DFT-r2SCAN run on a-ZrO2 with a crystalline Ir3Ru metal gate (remark: a learned potential made the glass; this method failed its lab check) finished: effective work function = 4.885 eV